Simulation summary

1. Ba2(CN2)Cl2 in C2/m, at 300 K: r2SCAN+rVV10 constant-volume volumetric heat capacity ρc_v 1.39 MJ/(m³ K)
2. KV(SO₄)₂ in C2/m, #12, T/K = 300: r2SCAN+U constant-volume volumetric heat capacity ρc_v 1.97 MJ/(m³ K)
3. Sm₂(CN₂)₃ in C2/m, #12, T/K = 600: r2SCAN constant-volume volumetric heat capacity ρc_v 2.51 MJ/(m³ K), heat-capacity-weighted anharmonic linewidth (% of frequency) 5.3
4. BaSb₂B₂O₇ in R32, #155, T/K = 300: r2SCAN constant-volume volumetric heat capacity ρc_v 2.02 MJ/(m³ K)
5. ZnH₂Se₂O₈ in P2₁/c, #14, T/K = 300: r2SCAN constant-volume volumetric heat capacity ρc_v 2.22 MJ/(m³ K)